Q: What does r2SCAN meta-GGA give for TaNb₅C₄ in No. 12?
A: The electronic density of states at the Fermi level N(EF) is 0.28 per eV per atom.

Task: estimate the r2SCAN meta-GGA result for ZrRu₅Ga₄ in No. 123.
Answer: electronic density of states at the Fermi level N(EF) 0.64 per eV per atom

Task: estimate the r2SCAN meta-GGA result for YAgAs₂ in No. 62.
Answer: electronic density of states at the Fermi level N(EF) 0.12 per eV per atom

Q: What does r2SCAN meta-GGA give for Y₂PtCu₃ in No. 25?
A: The electronic density of states at the Fermi level N(EF) is 0.62 per eV per atom.

Task: estimate the r2SCAN meta-GGA result for Y2AuAl8 in P4/mmm.
Answer: electronic density of states at the Fermi level N(EF) 0.36 per eV per atom

Task: estimate the r2SCAN meta-GGA result for Y₃Nb₂Al₉ in No. 71.
Answer: electronic density of states at the Fermi level N(EF) 0.46 per eV per atom

Task: estimate the r2SCAN meta-GGA result for Ca₂Pd₁₂P₇ in No. 147.
Answer: electronic density of states at the Fermi level N(EF) 0.53 per eV per atom

Task: estimate the r2SCAN meta-GGA result for Ti₆RhPt₅ in No. 12.
Answer: electronic density of states at the Fermi level N(EF) 0.61 per eV per atom

Q: What does r2SCAN meta-GGA give for ZrTiAs₂ in No. 186?
A: The electronic density of states at the Fermi level N(EF) is 0.41 per eV per atom.

Task: estimate the r2SCAN meta-GGA result for Sc5Sn2Bi in I4/mcm.
Answer: electronic density of states at the Fermi level N(EF) 0.79 per eV per atom

Task: estimate the r2SCAN meta-GGA result for Ba₂Au₃Al₅ in No. 72.
Answer: electronic density of states at the Fermi level N(EF) 0.49 per eV per atom

Task: estimate the r2SCAN+U+rVV10 result for K₅V₃Cl₁₂ in No. 189.
Answer: electronic density of states at the Fermi level N(EF) 0.36 per eV per atom

Q: What does r2SCAN meta-GGA give for Ni3Cu in P-6m2?
A: The electronic density of states at the Fermi level N(EF) is 0.79 per eV per atom.

Task: estimate the r2SCAN meta-GGA result for Y₅Co₂Sn in No. 140.
Answer: electronic density of states at the Fermi level N(EF) 0.46 per eV per atom

Task: estimate the r2SCAN meta-GGA result for Ca₂RhIr₃ in No. 166.
Answer: electronic density of states at the Fermi level N(EF) 0.72 per eV per atom

Q: What does r2SCAN meta-GGA give for Zr₅TiPd₄ in No. 123?
A: The electronic density of states at the Fermi level N(EF) is 0.86 per eV per atom.

Q: What does r2SCAN meta-GGA give for ScZn₂ in No. 74?
A: The electronic density of states at the Fermi level N(EF) is 0.49 per eV per atom.

Task: estimate the r2SCAN meta-GGA result for Hf₂Ta₂Ru in No. 139.
Answer: electronic density of states at the Fermi level N(EF) 1.05 per eV per atom

Task: estimate the r2SCAN meta-GGA result for Mg6Pd7Al16 in Fm-3m.
Answer: electronic density of states at the Fermi level N(EF) 0.31 per eV per atom

Q: What does r2SCAN meta-GGA give for Ca2RhIrSi2 in Ibam?
A: The electronic density of states at the Fermi level N(EF) is 0.44 per eV per atom.

Task: estimate the r2SCAN meta-GGA result for Rh₃Pt₂B₂ in No. 12.
Answer: electronic density of states at the Fermi level N(EF) 0.85 per eV per atom

Task: estimate the r2SCAN meta-GGA result for ScMn₁₂ in No. 119.
Answer: electronic density of states at the Fermi level N(EF) 0.34 per eV per atom

Q: What does r2SCAN meta-GGA give for SrNi₄Ga₈ in No. 139?
A: The electronic density of states at the Fermi level N(EF) is 0.33 per eV per atom.

Task: estimate the r2SCAN+rVV10 result for ZrBi in No. 129.
Answer: electronic density of states at the Fermi level N(EF) 0.55 per eV per atom